Computed values

Calculations on Bi1 In1 Se2 (space group R3m, rhombohedral) with r²SCAN+rVV10 shifted to the HSE06 gap yield a calculated onset above band gap of 0.00 eV, an onset of direct absorption at 10 per μm of 1.47 eV, a direct absorption at 589 nm of 59 per μm and an efficiency of an ideal solar cell 0.5 μm thick by direct absorption of 18.4 %. With r²SCAN+rVV10 shifted to the HSE06 gap, we obtain for Br8 Ce1 (space group C2/c, monoclinic) a calculated onset above band gap of 0.36 eV, an onset of direct absorption at 10 per μm of 2.70 eV, a direct absorption at 589 nm of 2.4 per μm and an efficiency of an ideal solar cell 0.5 μm thick by direct absorption of 22.5 %. Calculations on N2 Se2 Sn1 (space group C2/m, monoclinic) with r²SCAN+rVV10 shifted to the HSE06 gap yield a calculated onset above band gap of 0.59 eV, an onset of direct absorption at 10 per μm of 3.11 eV, a direct absorption at 589 nm of 1.3 per μm and an efficiency of an ideal solar cell 0.5 μm thick by direct absorption of 14.6 %. With r²SCAN+rVV10 shifted to the HSE06 gap, we obtain for Bi3 Rb3 S8 Sn1 (space group R$\bar{3}$m, rhombohedral) a calculated onset above band gap of 0.65 eV, an onset of direct absorption at 10 per μm of 3.26 eV, a direct absorption at 589 nm of 0.00 per μm and an efficiency of an ideal solar cell 0.5 μm thick by direct absorption of 7.6 %. With r²SCAN+rVV10 shifted to the HSE06 gap, we obtain for Ga2 S1 Se1 Te1 (space group Cc, monoclinic) a calculated onset above band gap of 0.11 eV, an onset of direct absorption at 10 per μm of 3.12 eV, a direct absorption at 589 nm of 0.00 per μm and an efficiency of an ideal solar cell 0.5 μm thick by direct absorption of 13.4 %. With r²SCAN+U shifted to the HSE06 gap, we obtain for Cr1 O6 Pb1 Re1 (space group P312, trigonal) a calculated onset above band gap of 0.36 eV, an onset of direct absorption at 10 per μm of 2.34 eV, a direct absorption at 589 nm of 0.11 per μm and an efficiency of an ideal solar cell 0.5 μm thick by direct absorption of 15.8 %. Calculations on Cl5 Cs1 Pb1 (space group Immm, orthorhombic) with r²SCAN+rVV10 shifted to the HSE06 gap yield a calculated onset above band gap of 0.31 eV, an onset of direct absorption at 10 per μm of 2.73 eV, a direct absorption at 589 nm of 0.00 per μm and an efficiency of an ideal solar cell 0.5 μm thick by direct absorption of 11.2 %. Calculations on Cu1 Rb2 S4 V1 (space group Fddd, orthorhombic) with r²SCAN+rVV10 shifted to the HSE06 gap yield a calculated onset above band gap of 0.28 eV, an onset of direct absorption at 10 per μm of 2.76 eV, a direct absorption at 589 nm of 0.00 per μm and an efficiency of an ideal solar cell 0.5 μm thick by direct absorption of 9.3 %. With r²SCAN+rVV10 shifted to the HSE06 gap, we obtain for Cs1 Si1 Te3 (space group Cc, monoclinic) a calculated onset above band gap of 0.11 eV, an onset of direct absorption at 10 per μm of 2.24 eV, a direct absorption at 589 nm of 5.3 per μm and an efficiency of an ideal solar cell 0.5 μm thick by direct absorption of 23.3 %. With r²SCAN+rVV10 shifted to the HSE06 gap, we obtain for Mo1 Se4 Te2 W2 (space group P3m1, trigonal) a calculated onset above band gap of 0.70 eV, an onset of direct absorption at 10 per μm of 1.70 eV, a direct absorption at 589 nm of 17 per μm and an efficiency of an ideal solar cell 0.5 μm thick by direct absorption of 14.7 %. With r²SCAN+rVV10 shifted to the HSE06 gap, we obtain for Cs1 Ge1 Se3 Y1 (space group P2$_{1}$/m, monoclinic) a calculated onset above band gap of 0.16 eV, an onset of direct absorption at 10 per μm of 2.33 eV, a direct absorption at 589 nm of 2.4 per μm and an efficiency of an ideal solar cell 0.5 μm thick by direct absorption of 25.0 %. With r²SCAN shifted to the HSE06 gap, we obtain for Ag2 F7 Hg2 Rb1 (space group Immm, orthorhombic) a calculated onset above band gap of 1.03 eV, an onset of direct absorption at 10 per μm of 4.61 eV, a direct absorption at 589 nm of 0.00 per μm and an efficiency of an ideal solar cell 0.5 μm thick by direct absorption of 6.3 %.